First-principles data

1. Heusler Pd$_2$ZrSn: DFT-r2SCAN magnetic moment per formula unit 0.00 μB
2. FeCo$_3$Te$_8$ (space group R$\bar{3}$): PBE+U (remark: another spin order may be lower) magnetic moment 4.89 μB/formula unit
3. V$_2$B (space group I4/mcm): DFT-r2SCAN total spin moment per formula unit 0.00 μB
4. KYbSi$_2$O$_6$ (space group C2/c): DFT-r2SCAN total magnetic moment 0.00 μB/formula unit
5. rhombohedral Ni$_3$S$_2$: DFT-PBE total moment μ$_{tot}$ 0.00 μB per formula unit
6. Lu$_5$Sn$_3$O (space group I4/mcm): DFT-r2SCAN total magnetic moment per formula unit 1.08 μB
7. TaFe$_2$B$_4$ (space group Immm): DFT-PBEsol (remark: other calculations of this phase find no net moment) magnetic moment 1.83 μB/formula unit
8. CaZnGa$_4$ (space group P$\bar{6}$m2): DFT-PBE net magnetic moment 0.00 μB per formula unit
9. ScPd$_3$Sn (space group Cmcm): DFT-r2SCAN net magnetic moment 0.00 μB per formula unit
10. NaPtBi (space group P213): DFT-r2SCAN net moment 0.00 μB/formula unit
11. MnClF$_2$ (space group P4/mmm): r²SCAN+rVV10 total magnetic moment 4.0 μB per formula unit
12. ZnInSnN$_3$ (space group C222): DFT-r2SCAN total magnetic moment 0.00 μB per formula unit